Simulation summary

KAgO (No. 139) was studied in PBE, where its D_calc equals 3.91 g/cm3 and its cohesive energy of the solid equals 2.98 eV/atom. Measurements on KAgO (tetragonal, I-4) find a density of 4.04 g/cm³ (X-ray density).

Within r²SCAN+rVV10, CaBiO2Cl (No. 11) is found to have a D_calc of 5.42 g/cm3 and a cohesive energy of the solid of 4.62 eV/atom.

Within r2SCAN, Ti2MoZn (No. 225) is found to have a D_calc of 6.89 g/cm3, a cohesive energy of the solid of 4.29 eV/atom and a DOS(E_F) of 1.01 per eV per atom.

Within r2SCAN, K2NbSbO6 (I4/mmm) is found to have a D_calc of 5.13 g/cm3, an E_compound − E_competing phases of 22 meV per atom and a cohesive energy of the solid of 5.03 eV/atom.

Sr3Au2O4Cl2 (No. 139) was studied in optB86b-vdW, where its D_calc equals 6.70 g/cm3, its E_compound − E_competing phases equals 120 meV per atom and its DOS(E_F) equals 0.10 per eV per atom.

NdCuW2O8 (No. 2) was studied in r2SCAN, where its D_calc equals 7.17 g/cm3 and its E_compound − E_competing phases equals 32 meV per atom.

Within r2SCAN, Cs2BiInF6 (No. 225) is found to have a D_calc of 5.12 g/cm3 and a cohesive energy of the solid of 3.70 eV/atom.

Mg3UN4 (I4/mmm) was studied in PBE, where its D_calc equals 6.55 g/cm3, its E_compound − E_competing phases equals -138 meV per atom and its cohesive energy of the solid equals 5.08 eV/atom.

Within r2SCAN, Cu2ZnGa2S5 (No. 20) is found to have a D_calc of 4.35 g/cm3, an E_compound − E_competing phases of 2 meV per atom and a cohesive energy of the solid of 3.74 eV/atom.

Within r2SCAN, Rb3Cd2As2F13 (No. 12) is found to have a D_calc of 4.32 g/cm3, an E_compound − E_competing phases of 24 meV per atom and a cohesive energy of the solid of 3.65 eV/atom.

Within r²SCAN+rVV10, ThTiCl8 (No. 5) is found to have a D_calc of 3.32 g/cm3, an E_compound − E_competing phases of 78 meV per atom and a cohesive energy of the solid of 4.34 eV/atom.

Within r2SCAN, Nb6IrAs (No. 200) is found to have a D_calc of 10.06 g/cm3, an E_compound − E_competing phases of 102 meV per atom, a cohesive energy of the solid of 6.47 eV/atom and a DOS(E_F) of 0.92 per eV per atom.

Within r2SCAN, ThP2S6 (No. 84) is found to have a D_calc of 3.31 g/cm3, an E_compound − E_competing phases of -30 meV per atom and a cohesive energy of the solid of 4.39 eV/atom.

W2CoNiSi2 (No. 40) was studied in r2SCAN, where its D_calc equals 12.45 g/cm3, its cohesive energy of the solid equals 6.16 eV/atom and its DOS(E_F) equals 0.46 per eV per atom.

Cs3Cu4Se4 (P2/m) was studied in PBE, where its D_calc equals 5.11 g/cm3, its E_compound − E_competing phases equals 4 meV per atom, its cohesive energy of the solid equals 3.05 eV/atom and its DOS(E_F) equals 0.35 per eV per atom.

Within PBE, CeNi4B (P6/mmm) is found to have a D_calc of 8.41 g/cm3, an E_compound − E_competing phases of -19 meV per atom, a cohesive energy of the solid of 5.40 eV/atom and a DOS(E_F) of 0.90 per eV per atom.

tetragonal Na3SbS4 (P-421c) was studied in PBE, where its D_calc equals 2.75 g/cm3, its E_compound − E_competing phases equals 4 meV per atom and its cohesive energy of the solid equals 3.05 eV/atom.

UNiC2 (No. 129) was studied in r2SCAN, where its D_calc equals 11.85 g/cm3, its E_compound − E_competing phases equals 20 meV per atom, its cohesive energy of the solid equals 6.54 eV/atom and its DOS(E_F) equals 0.28 per eV per atom.

Within PBE, Cu2B2S3 (No. 12) is found to have a D_calc of 4.00 g/cm3, an E_compound − E_competing phases of 60 meV per atom and a cohesive energy of the solid of 4.35 eV/atom.

K2S2O7 (C2) was studied in r²SCAN+rVV10, where its D_calc equals 2.42 g/cm3, its E_compound − E_competing phases equals 32 meV per atom and its cohesive energy of the solid equals 4.36 eV/atom. When K2S2O7 (monoclinic, C2/c) is measured, the density is 2.512 g/cm³.

Within r2SCAN, YCu3Al4O12 (No. 206) is found to have a D_calc of 4.51 g/cm3, an E_compound − E_competing phases of 362 meV per atom and a cohesive energy of the solid of 5.25 eV/atom.

RbAlBr4 (No. 62) was studied in r²SCAN+rVV10, where its D_calc equals 3.45 g/cm3, its E_compound − E_competing phases equals -92 meV per atom and its cohesive energy of the solid equals 3.33 eV/atom.

Within r2SCAN, AcRh3B2 (No. 191) is found to have a D_calc of 10.89 g/cm3, an E_compound − E_competing phases of 54 meV per atom, a cohesive energy of the solid of 6.00 eV/atom and a DOS(E_F) of 0.46 per eV per atom.

Sr3BiBr3 (No. 221) was studied in r2SCAN, where its D_calc equals 4.35 g/cm3, its E_compound − E_competing phases equals 15 meV per atom and its cohesive energy of the solid equals 3.63 eV/atom.

Pt4CuAl3 (No. 55) was studied in PBE, where its D_calc equals 13.12 g/cm3, its cohesive energy of the solid equals 5.29 eV/atom and its DOS(E_F) equals 0.42 per eV per atom.

CsCuHg2Se3 (No. 40) was studied in r²SCAN+rVV10, where its D_calc equals 6.98 g/cm3, its E_compound − E_competing phases equals 29 meV per atom, its cohesive energy of the solid equals 2.60 eV/atom and its DOS(E_F) equals 0.02 per eV per atom.

hexagonal strontium cobaltite was studied in r2SCAN, where its D_calc equals 5.51 g/cm3, its cohesive energy of the solid equals 5.04 eV/atom and its DOS(E_F) equals 0.51 per eV per atom. Experiment gives SrCoO3 (perovskite, Pm-3m) a density of 5.605 g/cm³ (from unit-cell volume).

MnClF (No. 31) was studied in r²SCAN+U+rVV10, where its D_calc equals 3.64 g/cm3 and its E_compound − E_competing phases equals 46 meV per atom.

Within r2SCAN, ZrSiO4 (I41/amd) is found to have a D_calc of 4.63 g/cm3, an E_compound − E_competing phases of -40 meV per atom and a cohesive energy of the solid of 7.04 eV/atom. Measurements on it find a density of 4.7 g/cm³ (zircon, mineral).

Within r2SCAN, NaTaB2O6 (No. 33) is found to have a D_calc of 4.21 g/cm3, an E_compound − E_competing phases of 42 meV per atom and a cohesive energy of the solid of 6.56 eV/atom.

CaPt3Ge2 (No. 74) was studied in r2SCAN, where its D_calc equals 11.77 g/cm3, its cohesive energy of the solid equals 5.18 eV/atom and its DOS(E_F) equals 0.32 per eV per atom.

Within r²SCAN+U, CoFe3O6 (No. 2) is found to have a D_calc of 4.89 g/cm3 and an E_compound − E_competing phases of 63 meV per atom.